Computed values

crystal	symmetry	theory	density of states at the Fermi energy including spin-orbit interaction [per eV per atom]
PdPt2Sn4	R-3m	r2SCAN	0.31